formula & symmetry & theory & remark & result \\
\hline
Ag$_{5}$PdSn$_{2}$ & Pmm2 & DFT-PBEsol & - & volume of the unit cell (Z = 1) 141.2 Å³ \\
NbW$_{2}$ & I4/mmm & DFT-PBEsol & - & cell volume 97.32 Å³; number of atoms in the cell 6 \\
Y2OS2 & Ibam & DFT-PBEsol & - & volume of the unit cell (20 atoms) 376.6 Å³ \\
perovskite RbMnF$_{3}$ & Pm$\bar{3}$m & r2SCAN+U & - & volume of the conventional unit cell 76.40 Å³; number of atoms in the cell 5; volume per atom 15.28 Å³ \\
SrAs$_{3}$ & C2/m & r2SCAN+rVV10 & - & unit-cell volume (16 atoms) 425.1 Å³ \\
HfF4 & I41/amd & DFT (r2SCAN) & - & cell volume 238.0 Å³; number of atoms in the cell 20 \\
W$_{4}$AuSnC$_{2}$ & P$\bar{6}$m2 & DFT-PBEsol & - & cell volume V 113.2 Å³; number of atoms in the cell 8 \\
TaTiC & R3m & DFT (r2SCAN) & - & unit-cell volume (hexagonal axes, 9 atoms) 122.0 Å³ \\
CaZrNi$_{2}$As$_{2}$ & P$\bar{3}$m1 & r2SCAN+rVV10 & - & unit cell volume (Z = 1) 103.9 Å³; volume per atom 17.32 Å³ \\
AgSbO$_{3}$ & Pmma & DFT (r2SCAN) & - & volume of the conventional unit cell 130.6 Å³; number of atoms in the cell 10 \\
GaScN$_{2}$ & P$\bar{4}$m2 & DFT-PBE & - & unit cell volume 52.82 Å³; number of formula units Z 1 \\
BeCoF5 & P4/n & DFT (r2SCAN) & - & volume of the unit cell 147.7 Å³; number of atoms in the cell 14; volume per atom 10.55 Å³ \\
ZrS2 & Fm-3m & DFT (r2SCAN) & - & volume of the conventional unit cell (12 atoms) 244.8 Å³; volume per atom 20.40 Å³ \\
LaIrC$_{2}$ & Cc & DFT (r2SCAN) & - & cell volume (Z = 4) 243.7 Å³ \\
Sc$_{6}$P$_{4}$SeS & C2 & PET-MAD-S 1.6 (machine-learned potential) & - & unit cell volume 452.4 Å³; number of formula units Z 2 \\
Li$_{2}$AgF$_{4}$ & C2/c & DFT (r2SCAN) & - & unit cell volume (28 atoms) 305.8 Å³ \\
rutile-type SiO$_{2}$ & - & DFT (LDA) & - & unit-cell volume 46.28 Å³; number of atoms in the cell 6 \\
ZrSe2 & I41/amd & DFT (r2SCAN) & - & cell volume V (12 atoms) 323.8 Å³; volume per atom 26.98 Å³ \\
ordered MnNi$_{2}$In$_{0.5}$Ga$_{0.5}$ & R$\bar{3}$m & MACE-MPA-0 (machine-learned potential) & - & volume of the unit cell (hexagonal axes) 316.0 Å³; number of atoms in the cell 24 \\
Hf$_{4}$TaC$_{5}$ & R$\bar{3}$m & SevenNet-l3i5 (machine-learned potential) & - & unit cell volume (hexagonal axes) 368.4 Å³; number of atoms in the cell 30 \\
tetragonal CsF$_{6}$Rb$_{2}$Sc & I4/m, No. 87 & DFT (r2SCAN) & - & unit cell volume (20 atoms) 409.5 Å³ \\
Pd$_{6}$SnTe$_{2}$ & P$\bar{6}$2m & DFT-PBEsol & - & unit cell volume 154.5 Å³; number of atoms in the cell 9 \\
Ge3SnSi2N8 & P1 & DFT-PBE & - & unit-cell volume 162.2 Å³; number of atoms in the cell 14 \\
FePd$_{8}$CuNi & Cm & DFT (r2SCAN) & - & unit cell volume (Z = 2) 311.3 Å³ \\
AlClBrI & P21/m & rVV10 & - & unit cell volume (Z = 2) 275.9 Å³; volume per atom 34.48 Å³ \\
ZrCdAs$_{2}$ & P$\bar{4}$m2 & DFT (r2SCAN) & - & unit cell volume (4 atoms) 113.6 Å³ \\
KTiZr$_{2}$O$_{6}$ & Amm2 & MACE-MPA-0 (machine-learned potential) & doubtful: it relaxed to a cell whose proportions differ from the given one's by over 8% & cell volume V 410.7 Å³; number of atoms in the cell 20 \\
LiPd$_{2}$Au$_{5}$ & I4/mmm & DFT (r2SCAN) & - & conventional cell volume (Z = 2) 262.9 Å³ \\
InGaS2 & Pmn21 & DFT-PBEsol & - & volume of the conventional unit cell 170.8 Å³; number of atoms in the cell 8 \\
LaZn$_{5}$Ga$_{2}$ & Immm & r2SCAN+D3(BJ)-ATM & - & unit-cell volume (16 atoms) 281.1 Å³ \\
Ag$_{2}$In$_{2}$Te$_{3}$Se & C2 & r2SCAN+rVV10 & - & unit cell volume 510.2 Å³; number of formula units Z 2 \\
Ga$_{3}$Al$_{2}$Sb$_{2}$As$_{3}$ & R3m & MACE-MPA-0 (machine-learned potential) & - & unit cell volume (hexagonal axes) 786.4 Å³; number of formula units Z 3 \\